Simulation summary

La6TaO12 [R-3]; r²SCAN; unit-cell volume (hexagonal axes, 57 atoms) 916.6 Å³; volume per atom 16.08 Å³
BaCoSO [Cmcm]; GGA-PBE; unit-cell volume 309.5 Å³; number of atoms in the cell 16
RuVN₂ [P-6m2]; MACE-MPA-0 (machine-learned potential); unit-cell volume (4 atoms) 36.79 Å³
HfZr₂N₃ [P-3m1]; SevenNet-0 (machine-learned potential); unit-cell volume 72.59 Å³; number of formula units Z 1